First-principles data

TaO2 [I41/a] | r²SCAN | E above hull 44 meV per atom | E_coh per atom 7.39 eV/atom | mass density 10.07 g/cm^3 | formation enthalpy with spin-orbit coupling -2.842 eV/atom [measured: TaO2 (tetragonal, P42/mnm): density 10 g/cm³ (298 K)]
Ba₂PtZrO₆ [Fm-3m, no. 225], vacancy on the O sublattice (VO) | r2SCAN with HSE06 band edges (remark: further charges may be stable) | ZPL energy for electron capture by the +1 charge state 2.17 eV | lattice reorganization energy λ (e⁻ capture, initial q = +1) 0.83 eV | mean phonon energy ħω for electron capture at q = +1 54 meV | lower limit on the Huang–Rhys factor for electron capture by a center of charge +1 15.3 | classical activation energy for non-radiative electron capture by a centre of charge +1 0.54 eV | PL band maximum ħω_max for radiative capture of a CBM electron in charge state +1 1.34 eV